Computed values

Formula & Symmetry & Method & Energy offset between the first and second valence bands [eV] \\
\hline
Ca2BN2Br & R-3m & r2SCAN meta-GGA & 0.35 \\
YBiO3 & R3c & r2SCAN meta-GGA & 0.00 \\
AgZn2BO4 & I-42m & r2SCAN meta-GGA & 1.03 \\
C16H14N2OS2 & C2 & r2SCAN+rVV10 & 0.01 \\
CsTl2GaF6 & R-3m & r2SCAN meta-GGA & 0.00 \\
CsBa(BH4)3 & P21212 & r2SCAN meta-GGA & 0.00 \\
Bi2Te2S & R3m & r2SCAN+rVV10 & 0.48 \\